Simulation summary

Task: estimate the hybrid DFT (HSE06) result for a (101)-cut slab of Co2GdB2 (roughly 10 Å in thickness, outermost Co sites occupied by Ir).
Answer: calculated energy band gap 0.00 eV

Q: What does r2SCAN+U give for α-Cr2CaO4?
A: The bulk-to-shear modulus ratio is 2.01, the longitudinal speed of sound is 7.48 km/s, the shear-wave speed cs is 4.09 km/s, the Debye velocity is 4.56 km/s, the characteristic Debye temperature Θ is 598 K and the κph,min is 1.7 W/(m·K).

Q: What does DFT (r2SCAN) give for Sr2Pd7 (R-3m)?
A: The single-crystal elastic constant C11 is 158 GPa, the single-crystal elastic constant C12 is 81.1 GPa, the single-crystal elastic constant C13 is 82.2 GPa, the single-crystal elastic constant C33 is 174 GPa, the single-crystal elastic constant C44 is 43.0 GPa and the single-crystal elastic constant C14 is 4.3 GPa.

Task: estimate the hybrid DFT (HSE06) result for AuHf2 (I4/mmm).
Answer: formation energy -0.45 eV atom⁻¹

Q: What does PET-OMat-S (machine-learned potential) give for CoCu3Al3 (R3m)?
A: The lowest q = 0 optical phonon frequency ν_opt (minus sign if imaginary) is 56.42 cm⁻¹.

Task: estimate the r2SCAN+rVV10 shifted to the HSE06 gap result for C12H11ClN2O8 (C2/c).
Answer: long-wavelength index of refraction 1.69, ion-clamped dielectric constant 2.87, real part of the complex refractive index at 589 nm 1.72, long-wavelength Δn 0.299, birefringence at 589 nm 0.326 and Abbe no. 32

When PtMn3 (Pm-3m) is measured, the bulk modulus is 111 GPa.
Task: estimate the DFT (r2SCAN) result for PtMn3 (P-4m2).
Answer: shear modulus of elasticity 61.7 GPa, Young's modulus (Y) 158 GPa, Poisson's ratio σ 0.28, density ρ 10.3 g cm⁻³, hydrostatic bulk modulus 122 GPa and universal anisotropy index A^U 2.8

Q: What does MACE-MPA-0 (machine-learned potential) give for In2Pd4SmMg (R-3m)?
A: The volume is 18.8 Å^3/atom.

Measurements on La2O3 (P-3m1) find a formation enthalpy of -1793.7 kJ/mol, or -3.7181 eV/atom (A-type hexagonal).
Task: estimate the rev-vdW-DF2 result for hexagonal La2O3 (P-3m1).
Answer: formation energy -3.59 eV atom⁻¹

Task: estimate the DFT (r2SCAN) result for ordered Cs0.5Rb0.5Au (R-3m).
Answer: volume 45.0 Å^3/atom

Task: estimate the r2SCAN and r2SCAN+rVV10 result for Ba3InS4Cl (I4/mcm).
Answer: low-frequency dielectric constant 16.9

Experiment gives Al3Sc2Y3O12 (Ia-3d) a band gap of 6.0 eV (garnet, 298 K).
Q: What does CAM-B3LYP give for Al3Sc2Y3O12 garnet (structure from r2SCAN relaxation)?
A: The calculated energy band gap is 9.41 eV.

Task: estimate the r2SCAN+rVV10 result for the YScO3(110)/ZnO(10-10) interface.
Answer: interfacial work of separation 1.62 J/m², minimum atom–atom distance between film and substrate 1.96 Å and interfacial dipole -0.873 eV

Q: What does DFT (r2SCAN) give for HfRhSr2O6 (Fm-3m)?
A: The magnitude of the Rh spin magnetic moment with spin-orbit coupling is 0.49 μB and the net spin magnetic moment including spin–orbit interaction is 0.97 μB per formula unit.

Q: What does DFT (r2SCAN) give for LaCaON (P4/mmm)?
A: The shear modulus of elasticity is 72.2 GPa, the Young's modulus (Y) is 181 GPa, the Poisson's ratio σ is 0.25, the density ρ is 5.22 g cm⁻³, the hydrostatic bulk modulus is 121 GPa and the universal anisotropy index A^U is 0.03.

Task: estimate the r2SCAN+U result for PaNiBiO6 (P312).
Answer: ΔE_hull 61 meV per atom, density ρ 8.45 g cm⁻³ and SOC-corrected formation energy -2.139 eV atom⁻¹

Task: estimate the DFT (r2SCAN) result for Zn4Pt2Pd (I4/mmm).
Answer: Pd 4d contribution to N(EF) in states per eV per Pd atom 0.13, Pt 5d contribution to N(EF) in states per eV per Pt atom 0.18 and Zn 3d contribution to N(EF) in states per eV per Zn atom 0.005

Task: estimate the MACE-MPA-0 (machine-learned potential) result for ThCr2Si2-type Co2NpSi2 (remark: not the ground state).
Answer: Voigt–Reuss–Hill shear modulus 57.75 GPa, isotropic Young's modulus in the Voigt–Reuss–Hill (VRH) scheme 147.9 GPa, elastic constant C11 163.0 GPa, elastic constant C12 87.72 GPa, elastic constant C13 83.74 GPa and elastic constant C33 176.1 GPa

Q: What does r2SCAN+rVV10 give for Ni2Ac2Se (R-3m)?
A: The ε2 at 3 eV excluding the intraband (Drude) term is 9.0 and the ε2 at 5 eV excluding the intraband (Drude) term is 7.4.

Q: What does DFT (r2SCAN) give for AlAg2F6 (P21/c)?
A: The μ_Ag is 0.33 μB.

Task: estimate the r2SCAN and r2SCAN+rVV10 result for ordered W0.5Mo0.5Se0.5S1.5 (P3m1).
Answer: highest LO frequency of the IR-active modes 468 cm⁻¹

Q: What does r2SCAN+U give for Mo2NiBaO8 (R-3) (600 K)?
A: The lattice thermal conductivity κL of an individual 100 nm crystallite along the a axis is 1.1 W/(m·K), the lattice thermal conductivity κL of an individual 100 nm crystallite along the b axis is 1.1 W/(m·K) and the lattice thermal conductivity along the c axis within a single 100 nm grain is 0.81 W/(m·K).

Q: What does DFT (r2SCAN) give for PdSO4 (C2/c)?
A: The average vibrational frequency of the palladium atoms is 184 cm⁻¹, the average vibrational frequency of the sulfur atoms is 663 cm⁻¹ and the average vibrational frequency of the oxygen atoms is 528 cm⁻¹.

Q: What does r2SCAN with the gap of HSE06, with independent particles give for MgGa2SnO6 (R3)?
A: The largest principal static electronic refractive index n(0) is 1.90 and the effective single-oscillator energy is 10.5 eV.